First-principles data

1. CaCoO6Si2 (C2/c): PBEsol+DMFT at 600 K, paramagnetic largest instantaneous local moment along one axis by DMFT 2.90 μB, paramagnet's largest lasting local moment along one axis by DMFT 2.9 μB, gap of the paramagnet by DMFT 4.5 eV
2. Mn2O5Sr2 (Pbam): PBEsol+DMFT at 600 K, paramagnetic largest instantaneous local moment along one axis by DMFT 3.95 μB, paramagnet's largest lasting local moment along one axis by DMFT 3.9 μB, gap of the paramagnet by DMFT 1.3 eV
3. CrLi4Mn3O8 (C2/m): PBEsol+DMFT at 600 K, paramagnetic largest instantaneous local moment along one axis by DMFT 3.96 μB, paramagnet's largest lasting local moment along one axis by DMFT 3.9 μB, gap of the paramagnet by DMFT 2.1 eV
4. FeN3Sr3 (P6_3/m): PBEsol+DMFT at 600 K, paramagnetic largest instantaneous local moment along one axis by DMFT 2.61 μB, paramagnet's largest lasting local moment along one axis by DMFT 2.2 μB, paramagnet's gap by DMFT 0.0 eV
5. CoRh2O4 (Fd-3m): PBEsol+DMFT at 600 K, paramagnetic largest instantaneous local moment along one axis by DMFT 2.89 μB, paramagnet's largest lasting local moment along one axis by DMFT 2.9 μB, gap of the paramagnet by DMFT 2.0 eV
6. BrCrO3Sr2 (P4/nmm): PBEsol+DMFT at 600 K, paramagnetic largest instantaneous local moment along one axis by DMFT 3.04 μB, paramagnet's largest lasting local moment along one axis by DMFT 2.9 μB, gap of the paramagnet by DMFT 2.2 eV
7. CsNiCl3-type Cl3CoRb: PBEsol+DMFT at 600 K, paramagnetic largest instantaneous local moment along one axis by DMFT 2.89 μB, paramagnet's largest lasting local moment along one axis by DMFT 2.9 μB, gap of the paramagnet by DMFT 4.1 eV
8. Ba2CoMnO6 (P2/c): PBEsol+DMFT at 600 K, paramagnetic largest instantaneous local moment along one axis by DMFT 3.09 μB, paramagnet's largest lasting local moment along one axis by DMFT 2.9 μB, gap of the paramagnet by DMFT 0.0 eV